DFT results

PBEsol run on La₂MgBaO₅ (space group Immm) finished: unit-cell volume = 274.3 Å³, number of atoms in the cell = 18
r2SCAN+rVV10 run on Ge₂Ga₂Te₅ (space group P-3m1) finished: unit-cell volume (Z = 1) = 241.9 Å³, volume per atom = 26.88 Å³
vdW-DF-C09 run on HgMgSe₂ (space group R3m) finished: unit-cell volume (hexagonal axes) = 335.0 Å³, number of formula units Z = 3
r2SCAN+rVV10 run on Be₂Ge₂AsP₃ (space group C2) finished: unit-cell volume = 286.6 Å³, number of formula units Z = 2
optB86b-vdW run on AgCo (space group P-6m2) finished: unit-cell volume = 28.21 Å³, number of formula units Z = 1
r2SCAN+U+rVV10 run on VAgTlI₆ (space group C2) finished: unit-cell volume (18 atoms) = 679.0 Å³
LDA run on Hf3VO8 (space group Amm2) finished: unit-cell volume (24 atoms) = 242.9 Å³
PET-OMat-S (machine-learned potential) run on Ag₃Na₃As₂ (space group R-3m) finished: unit-cell volume (hexagonal axes) = 573.8 Å³, number of atoms in the cell = 24
PBE run on LaNiCdSi (space group Cmmm) finished: unit-cell volume = 332.2 Å³, number of formula units Z = 4
r2SCAN run on Ga₂CuLiS₄ (space group I-4) finished: unit-cell volume (Z = 2) = 306.4 Å³, volume per atom = 19.15 Å³
PBE0 run on A15 Zr3Au (space group Pm-3n) finished: unit-cell volume = 166.6 Å³, number of atoms in the cell = 8
r2SCAN+rVV10 run on MnYSrSe₄ (space group P2₁/m) finished: unit-cell volume = 351.7 Å³, number of atoms in the cell = 14, volume per atom = 25.12 Å³
r2SCAN+rVV10 run on Cd₃Hg₂SeS₄ (space group I-4m2) finished: unit-cell volume = 518.0 Å³, number of formula units Z = 2
PBEsol run on ZnLa₈ (space group I4/mmm) finished: unit-cell volume (Z = 2) = 561.3 Å³
PET-OMAD-S (machine-learned potential) run on Ga₂InYN₄ (space group Cm) finished: unit-cell volume (16 atoms) = 187.9 Å³
r2SCAN run on Sc₆Sb₅Se (space group C2/m) finished: unit-cell volume = 590.4 Å³, number of formula units Z = 2, volume per atom = 24.60 Å³